{"compound": "YRh4Ge6", "space_group": "I-42m", "method": "r2SCAN", "ratio of absorption cross-section to particle volume for a small sphere suspended in water at wavelengths of 400 to 700 nm [μm²/μm³]": 9.4, "ratio of absorption cross-section to particle volume for a small sphere suspended in water at wavelengths of 700 to 1350 nm [μm²/μm³]": 4.7}
{"compound": "Sc2ZrPt2", "space_group": "P4/mbm, No. 127", "method": "r2SCAN", "ratio of absorption cross-section to particle volume for a small sphere suspended in water at wavelengths of 400 to 700 nm [μm²/μm³]": 19, "ratio of absorption cross-section to particle volume for a small sphere suspended in water at wavelengths of 700 to 1350 nm [μm²/μm³]": 4.2}